Calculated properties

## orthorhombic Ag2SSeTl2 (space group Pmma)
GGA-PBEsol results
volume of the unit cell: 281.9 Å³
number of atoms in the cell: 12

## Cs2SrSn2Se2S2 (space group C2/m)
r²SCAN results
unit cell volume (Z = 2): 615.5 Å³